Sb₂TeSe₂ (space group R3̄m, #166) by r2SCAN with spin–orbit coupling (remark: The undoped crystal's own electrons and holes change the coefficient by 10 μV/K or more up to 10¹⁹ per cm³ at 600 K and up to 10²⁰ at 900 K, and the second set's often at heavier doping and lower temperature too. Those values, of which some even have their sign reversed, hang on the gap, and on giving electrons and holes the same relaxation time. r2SCAN usually makes a gap too narrow. HSE06 gives these bands a gap of 0.50 eV) => undoped conductivity over relaxation time (a, 300 K) 0.0015 ×10¹⁸ per Ω m s, undoped conductivity over relaxation time (a, 900 K) 1.5 ×10¹⁸ per Ω m s, undoped conductivity over relaxation time (c, 900 K) 0.64 ×10¹⁸ per Ω m s
HfZrS₆ (space group Pm, #6) by r2SCAN with spin–orbit coupling => undoped conductivity over relaxation time (900 K) 0.0020 ×10¹⁸ per Ω m s
MgPdPt₂O₆ (space group Cmmm, #65) by r2SCAN with spin–orbit coupling (remark: The undoped crystal's own electrons and holes change the coefficient by 10 μV/K or more up to 10¹⁹ per cm³ at 900 K, and the second set's often at heavier doping and lower temperature too. Those values hang on the gap, and on giving electrons and holes the same relaxation time. r2SCAN usually makes a gap too narrow. HSE06 gives these bands a gap of 2.18 eV) => undoped conductivity over relaxation time (a, 600 K) 0.00028 ×10¹⁸ per Ω m s, undoped conductivity over relaxation time (a, 900 K) 0.0092 ×10¹⁸ per Ω m s, undoped conductivity over relaxation time (b, 600 K) 0.00034 ×10¹⁸ per Ω m s, undoped conductivity over relaxation time (b, 900 K) 0.014 ×10¹⁸ per Ω m s, undoped conductivity over relaxation time (c, 600 K) 0.0026 ×10¹⁸ per Ω m s, undoped conductivity over relaxation time (c, 900 K) 0.11 ×10¹⁸ per Ω m s
Sc₂SnTe₄ (space group C2/m, #12) by r2SCAN with spin–orbit coupling (remark: The undoped crystal's own electrons and holes change the coefficient by 10 μV/K or more up to 10¹⁹ per cm³ at 300 K, up to 10²⁰ at 600 K and up to 10²⁰ at 900 K, and the second set's often at heavier doping and lower temperature too. Those values, of which some even have their sign reversed, hang on the gap, and on giving electrons and holes the same relaxation time. r2SCAN usually makes a gap too narrow. HSE06 gives these bands a gap of 0.27 eV) => undoped conductivity over relaxation time (third, 300 K) 0.65 ×10¹⁸ per Ω m s, undoped conductivity over relaxation time (third, 600 K) 2.4 ×10¹⁸ per Ω m s, undoped conductivity over relaxation time (third, 900 K) 5.0 ×10¹⁸ per Ω m s
stibnite Sb2S3 (space group Pnma) by r2SCAN with spin–orbit coupling => undoped conductivity over relaxation time (a, 900 K) 0.00034 ×10¹⁸ per Ω m s, undoped conductivity over relaxation time (b, 900 K) 0.0039 ×10¹⁸ per Ω m s, undoped conductivity over relaxation time (c, 900 K) 0.00090 ×10¹⁸ per Ω m s
RbCuO (space group I4/mmm, #139) by r2SCAN with spin–orbit coupling (remark: The undoped crystal's own electrons and holes change the coefficient by 10 μV/K or more up to 10¹⁸ per cm³ at 900 K, and the second set's often at heavier doping and lower temperature too. Those values hang on the gap, and on giving electrons and holes the same relaxation time. r2SCAN usually makes a gap too narrow; The holes are so heavy that they may hop rather than move in bands, which the calculation assumes) => undoped conductivity over relaxation time (a, 900 K) 0.0022 ×10¹⁸ per Ω m s, undoped conductivity over relaxation time (c, 900 K) 0.00045 ×10¹⁸ per Ω m s
CuInTeS (space group R3m, #160) by HSE06 with spin–orbit coupling => undoped conductivity over relaxation time (a, 300 K) 46 ×10¹⁸ per Ω m s, undoped conductivity over relaxation time (a, 600 K) 47 ×10¹⁸ per Ω m s, undoped conductivity over relaxation time (a, 900 K) 51 ×10¹⁸ per Ω m s, undoped conductivity over relaxation time (c, 300 K) 23 ×10¹⁸ per Ω m s, undoped conductivity over relaxation time (c, 600 K) 24 ×10¹⁸ per Ω m s, undoped conductivity over relaxation time (c, 900 K) 26 ×10¹⁸ per Ω m s
BaBi₂O₅ (space group Cmcm, #63) by HSE06 with spin–orbit coupling => undoped conductivity over relaxation time (300 K) 4.2 ×10¹⁸ per Ω m s, undoped conductivity over relaxation time (600 K) 8.9 ×10¹⁸ per Ω m s, undoped conductivity over relaxation time (900 K) 15 ×10¹⁸ per Ω m s